{"compound": "Cr₃V₃Ge₂", "space_group": "R3m, #160", "method": "DFT (r2SCAN)", "unit cell volume (hexagonal axes, 24 atoms) [Å³]": 321.8}
{"compound": "Ag₃₂Y₃₁La", "space_group": "Im3̄m, #229", "method": "DFT (r2SCAN)", "volume of the unit cell (128 atoms) [Å³]": 3063}
{"compound": "PbSnCa₆NF", "space_group": "F4̄3m, #216", "method": "DFT (PBEsol)", "cell volume V (Z = 4) [Å³]": 919.4}
{"compound": "Na₉PTe₃", "space_group": "Pm3̄m, #221", "method": "DFT (PBEsol)", "cell volume V (13 atoms) [Å³]": 368.6, "volume per atom [Å³]": 28.35}
{"compound": "BaCrO4", "space_group": "Pnma", "method": "r2SCAN+U", "cell volume [Å³]": 369.6, "number of formula units Z": 4}
{"compound": "litharge (PbO)", "method": "DFT (LDA)", "unit-cell volume [Å³]": 75.41, "number of formula units Z": 2, "volume per atom [Å³]": 18.85}
{"compound": "Pt₈Zr", "space_group": "I4/mmm, #139", "method": "DFT (r2SCAN)", "unit cell volume (18 atoms) [Å³]": 283.6}
{"compound": "B₂O₃-I", "method": "r2SCANh", "conventional cell volume (15 atoms) [Å³]": 136.2, "volume per atom [Å³]": 9.080}